First-principles data

According to HSE06, a nitrogen antisite on the chlorine site (NCl) in Sr2(CN2)Cl2 [C2/m] has a transition level above valence band (+1/0) of 1.16 eV, a transition level below conduction band (+1/0) of 4.30 eV, a transition level above valence band (0/-1) of 2.69 eV, a transition level below conduction band (0/-1) of 2.78 eV, a transition level above valence band (-1/-2) of 3.56 eV and a transition level below conduction band (-1/-2) of 1.90 eV.